Computed values

Mg2GeS4 in Pnma; r²SCAN+rVV10, harmonic, at constant volume; r2SCAN harmonic phonon heat capacity at 298 K 154.0 J/(mol K)